Formula  Space group  Method  V/N [Å³ per atom]
NbVO5  Pnma  DFT-r2SCAN  16.5
Rb2HfBr6  Fm-3m  PET-MAD-S 1.6 (machine-learned potential)  34.1